formula & space group & theory & result \\
\hline
Ti$_2$VB$_4$C & R$\bar{3}$m & r2SCAN & cell volume V (hexagonal axes) 207.4 Å³; number of atoms in the cell 24 \\
Al$_2$BP$_3$ & P3m1 & vdW-DF-cx & unit cell volume (6 atoms) 105.7 Å³ \\
TaWS$_2$Se$_2$ & Pm & PBE+D3(BJ) & volume of the conventional unit cell 232.7 Å³; number of atoms in the cell 12; volume per atom 19.39 Å³ \\
Pr2Zn2Al4SiGe & Amm2 & PBEsol & unit cell volume 369.9 Å³; number of atoms in the cell 20; volume per atom 18.49 Å³ \\
Heusler CuAuZn$_2$ & - & PBEsol & volume of the unit cell (16 atoms) 222.9 Å³ \\
K$_2$Sn$_2$O$_3$ & R$\bar{3}$m & r2SCAN & volume of the conventional unit cell (hexagonal axes) 1010 Å³; number of formula units Z 6; volume per atom 24.05 Å³ \\
TiSnNbSe$_6$ & Cm & PBE+D3(BJ) & unit cell volume 405.2 Å³; number of atoms in the cell 18 \\
9R Cu & - & GFN1-xTB (tight binding) & volume of the conventional unit cell (hexagonal axes) 125.8 Å³; number of atoms in the cell 9 \\
BeSi$_2$B$_2$ & P$\bar{4}$m2 & r2SCAN & conventional cell volume (5 atoms) 53.65 Å³ \\
BaCa$_4$Mg & P4/mmm & WC & unit cell volume (6 atoms) 231.3 Å³ \\
RbKAl$_2$Br$_8$ & Cmmm & PBEsol & volume of the unit cell 761.9 Å³; number of formula units Z 2; volume per atom 31.75 Å³ \\
V$_5$Ga$_2$As & Pbam & PBE & unit cell volume 224.2 Å³; number of atoms in the cell 16 \\
BaMgBiF & P4/nmm & r2SCAN+D3(BJ)-ATM & unit-cell volume 212.2 Å³; number of formula units Z 2; volume per atom 26.52 Å³ \\
Cd3SnTe & R3m & r2SCAN+rVV10 & cell volume (hexagonal axes) 456.1 Å³; number of atoms in the cell 15; volume per atom 30.41 Å³ \\
RuCoNi2Al6 & P3m1 & r2SCAN & unit cell volume 139.8 Å³; number of atoms in the cell 10; volume per atom 13.98 Å³ \\
CaSnO3 & Pnma & HSE06 & unit cell volume (Z = 4) 246.6 Å³; volume per atom 12.33 Å³ \\
KAgBi$_2$S$_4$ & Cmc2$_1$ & r2SCAN & cell volume V 856.0 Å³; number of formula units Z 4; volume per atom 26.75 Å³ \\
MnFe2Co3P3 & Amm2 & PBEsol & cell volume V (18 atoms) 191.1 Å³; volume per atom 10.62 Å³ \\
Na16B8O21 & P1 & HSE06 & cell volume 516.6 Å³; number of formula units Z 1 \\
Fe$_2$PtPd$_2$Ni$_3$ & Pmm2 & PBE & unit cell volume (Z = 1) 104.1 Å³ \\
BaHg2Zn2S5 & P2221 & r2SCAN+rVV10 & unit-cell volume (Z = 2) 465.0 Å³ \\
TaMoC$_2$ & P4/mmm & r2SCAN & unit cell volume 43.10 Å³; number of formula units Z 1 \\
Rb$_4$ZrTiSb$_4$ & I222 & HSE06 & conventional cell volume 851.0 Å³; number of formula units Z 2 \\
NaSbF6 & R-3 & PBE & volume of the unit cell (hexagonal axes, Z = 3) 439.0 Å³; volume per atom 18.29 Å³ \\
AuAg2Sn & P-6m2 & MACE-MPA-0 (machine-learned potential) & conventional cell volume (Z = 1) 80.93 Å³ \\
SrP$_2$ & P2$_1$/c & HSE06 & unit cell volume (Z = 6) 439.6 Å³; volume per atom 24.42 Å³ \\
MgGeSe2 & R-3m & r2SCAN & cell volume (hexagonal axes, Z = 3) 260.2 Å³ \\
sulvanite-type Cu3TaS4 & P-43m & PET-MAD-S 1.6 (machine-learned potential) & volume of the unit cell 166.1 Å³; number of atoms in the cell 8 \\
InCl & Pm-3m & PET-MAD-S 1.6 (machine-learned potential) & conventional cell volume 55.45 Å³; number of atoms in the cell 2 \\
Co$_2$TaSi$_2$ & I4/mmm & OFR2 & conventional cell volume 123.8 Å³; number of atoms in the cell 10 \\
HgZn2S2Se & R3m & MACE-MPA-0 (machine-learned potential) & cell volume (hexagonal axes) 421.1 Å³; number of atoms in the cell 18; volume per atom 23.39 Å³ \\
In$_2$NAs & P3m1 & PBE & unit cell volume 89.08 Å³; number of atoms in the cell 4; volume per atom 22.27 Å³ \\